## Ba2PdS3 (space group Immm, no. 71)
HSE06 + SOC results
electron band mass: 0.23 mₑ

## SrGa2I4 (space group C2/m, no. 12)
r2SCAN+rVV10 results
electron band mass: 0.43 mₑ

## KBiMgF6 (space group P-31c, no. 163)
DFT (r2SCAN) results
electron band mass: 1.50 mₑ

## In2NpBr4F2 (space group C2/m, no. 12)
r2SCAN+rVV10 results
electron band mass: 16.00 mₑ

## divanadium pentoxide (space group P-1, no. 2)
DFT (r2SCAN) results
electron band mass: 2.90 mₑ

## Ca4AsSe2Cl (space group I4/mmm, no. 139)
MVS results
remark: doubtful
electron band mass: 0.42 mₑ

## YCu2BiO2Se2 (space group Cmm2, no. 35), Cmm2-type ordering
DFT (r2SCAN) results
electron band mass: 0.45 mₑ

## Ag3In(IO3)6 (space group P-1, no. 2)
DFT (r2SCAN) results
electron band mass: 1.10 mₑ